- La₂YAg₂ (P2₁/m): r2SCAN meta-GGA formation energy from the elements -0.20 eV atom⁻¹
- Mo₃Co₂N (P4₁32): r2SCAN meta-GGA formation energy from the elements -0.15 eV atom⁻¹
- Ga₂₃Si₂As₁₂P₁₁ (Cm): HSE06 hybrid DFT formation energy from the elements -0.44 eV atom⁻¹
- ScTi₂Nb (P4/mmm): r2SCAN meta-GGA formation energy from the elements 0.08 eV atom⁻¹
- Zr3C4 (Immm): r2SCAN meta-GGA formation energy from the elements -0.24 eV atom⁻¹
- PrMn₂GeSi (I4mm): SevenNet-0 (machine-learned potential) formation energy from the elements -0.54 eV atom⁻¹
- WSn2S4Se2 (P1), P1 order: PET-OMat-S (machine-learned potential) (remark: doubtful: it includes the strain energy of another functional's geometry) formation energy from the elements -0.37 eV atom⁻¹
- Cs5NaAs2 (P63/mmc): r²SCAN+rVV10 formation energy from the elements -0.45 eV atom⁻¹
- Ti₃MoCuNi (I4/mmm): AM05 (remark: doubtful: it includes the strain energy of another functional's geometry) formation energy from the elements -0.18 eV atom⁻¹
- Pa(SO₄)₂Cl (P-3m1): r2SCAN meta-GGA formation energy from the elements -1.97 eV atom⁻¹
- PaOCl (C2/m): r²SCAN+rVV10 formation energy from the elements -2.88 eV atom⁻¹
- AgNa₂VSe₄ (I-42m): HSE06 hybrid DFT formation energy from the elements -0.75 eV atom⁻¹